Simulation summary

When Mg2CdO3 (space group P42/mmc) is calculated with PBEsol, the computed energy band gap is 1.41 eV.
When LiAcMgN2 (space group P2/m) is calculated with r2SCAN, the computed energy band gap is 1.72 eV.
When Mo3Te4 (space group R-3) is calculated with HSE06, the computed energy band gap is 0.00 eV. Experiment gives it a band gap of 0 eV (hR15, a metal, no gap).
When Cu6Ga2N (space group Fm-3m) is calculated with HSE06, the computed energy band gap is 0.00 eV.
We ran HSE06 on Hf2MgZr (space group P4mm) and found that its computed energy band gap is 0.00 eV.
When C26H12Br4GaS14 (space group P2_1/m) (-1.6% (001) biaxial strain) is calculated with HSE03, the computed energy band gap is 0.00 eV.
We ran HSE06 on Be3Se4Zn (space group Pmn2_1) and found that its computed energy band gap is 3.86 eV.
We ran HSE06+D3(BJ) on S2Si (space group Ibam) (at a pressure of 6 GPa) and found that its computed energy band gap is 3.26 eV.
When Ca2S9Sc6 (space group P-31m) is calculated with r2SCAN+rVV10, the computed energy band gap is 0.00 eV.
We ran r2SCAN on RhPd5 (space group Cmmm) and found that its computed energy band gap is 0.00 eV.
We ran HSE06 on MgO8Ru2Tl (space group C2/m) and found that its computed energy band gap is 0.00 eV.
We ran PBEsol on LiFeO6Cl (space group P312) and found that its computed energy band gap is 0.00 eV.
When INpSe (space group Pmmn) is calculated with r2SCAN+rVV10, the computed energy band gap is 1.26 eV.
When In2SSeTe (space group Cm) is calculated with LDA, the computed energy band gap is 0.00 eV.
When LiNaRb2S2 (space group Ibam) is calculated with HSE06, the computed energy band gap is 3.68 eV.
When Rb2NaRuBr6 (space group C2/m) is calculated with HSE06, the computed energy band gap is 2.06 eV.
We ran HSE06+D3 on HfS6SnTi (space group R-3) (+2.25% [11-20] uniaxial strain, lateral dimensions fixed) and found that its computed energy band gap is 1.01 eV.
We ran HSE06 on AsMgTl (space group R-3m) and found that its computed energy band gap is 0.00 eV.
We ran optPBE-vdW on Pt3Pd4Sn (space group C2/m) and found that its computed energy band gap is 0.00 eV.
When Ca2O8Sn3 (space group C2/m) (+2% [010] uniaxial strain, lateral dimensions fixed) is calculated with HSE06, the computed energy band gap is 4.15 eV.
When PbPdZr (space group P6_3/mmc) is calculated with r2SCANh, the computed energy band gap is 0.00 eV.
When CSi (space group P-3m1) is calculated with HSE06, the computed energy band gap is 1.25 eV. As measured, CSi (phase not stated) has a band gap of 3.0 eV (298 K).
When MoZr5 (space group C2/m) (+1.2% (001) biaxial strain) is calculated with HSE06, the computed energy band gap is 0.00 eV.
We ran HSE06 on AlCMo2 MAX phase (space group P6_3/mmc) and found that its computed energy band gap is 0.00 eV.